Computed values

Task: estimate the r²SCAN result for TaCoRh [P63/mmc].
Answer: CIELAB lightness 80, CIELAB red-green coordinate a* -1, CIELAB b* 2 and colour coordinate C* (CIELAB) 3

Task: estimate the r²SCAN result for Hf4CN3 [R-3m].
Answer: CIELAB lightness 92, CIELAB red-green coordinate a* -7, CIELAB b* 44 and colour coordinate C* (CIELAB) 45

Task: estimate the r²SCAN result for Y4CoAg3 [P4/mmm].
Answer: CIELAB lightness 69, CIELAB red-green coordinate a* 3, CIELAB b* 3 and colour coordinate C* (CIELAB) 4

Q: What does r²SCAN give for V2MnGa [Immm]?
A: The CIELAB lightness is 79, the CIELAB red-green coordinate a* is -1, the CIELAB b* is -2 and the colour coordinate C* (CIELAB) is 2.

Task: estimate the r²SCAN result for Ca4Pd3Ag [P4/mmm].
Answer: CIELAB lightness 87, CIELAB red-green coordinate a* 2, CIELAB b* 17 and colour coordinate C* (CIELAB) 18

Task: estimate the r²SCAN result for V6IrAl [Amm2].
Answer: CIELAB lightness 81, CIELAB red-green coordinate a* 4, CIELAB b* 2 and colour coordinate C* (CIELAB) 5

Q: What does r²SCAN give for La8AgAl2 [Immm]?
A: The CIELAB lightness is 86, the CIELAB red-green coordinate a* is -2, the CIELAB b* is 2 and the colour coordinate C* (CIELAB) is 3.

Task: estimate the r2SCAN+rVV10 result for Pr4CuBr5 [C2/m].
Answer: CIELAB lightness 50, CIELAB red-green coordinate a* -3, CIELAB b* -4 and colour coordinate C* (CIELAB) 4

Q: What does r²SCAN give for Zr2PdGa3 [P63/mmc]?
A: The CIELAB lightness is 76, the CIELAB red-green coordinate a* is -3, the CIELAB b* is 3 and the colour coordinate C* (CIELAB) is 4.

Q: What does r²SCAN give for NbIrP [P-62m]?
A: The CIELAB lightness is 77, the CIELAB red-green coordinate a* is 6, the CIELAB b* is 5 and the colour coordinate C* (CIELAB) is 8.

Task: estimate the r²SCAN result for Pt12In3Sb [P4/mmm].
Answer: CIELAB lightness 83, CIELAB red-green coordinate a* 1, CIELAB b* 2 and colour coordinate C* (CIELAB) 2

Task: estimate the r²SCAN result for Pd3CdH [Pm-3m].
Answer: CIELAB lightness 79, CIELAB red-green coordinate a* -3, CIELAB b* -2 and colour coordinate C* (CIELAB) 4

Q: What does r²SCAN give for Sc4PtAl3 [P4/mmm]?
A: The CIELAB lightness is 81, the CIELAB red-green coordinate a* is 0.00, the CIELAB b* is 6 and the colour coordinate C* (CIELAB) is 6.

Task: estimate the r²SCAN result for Ca2Ag3GaAl4 [P-4m2].
Answer: CIELAB lightness 82, CIELAB red-green coordinate a* -3, CIELAB b* 8 and colour coordinate C* (CIELAB) 8

Q: What does r²SCAN give for Rh2IrPt2 [Immm]?
A: The CIELAB lightness is 92, the CIELAB red-green coordinate a* is 0.00, the CIELAB b* is 2 and the colour coordinate C* (CIELAB) is 2.

Task: estimate the r²SCAN result for Sr2PdAuGa4 [Amm2].
Answer: CIELAB lightness 75, CIELAB red-green coordinate a* 9, CIELAB b* -2 and colour coordinate C* (CIELAB) 9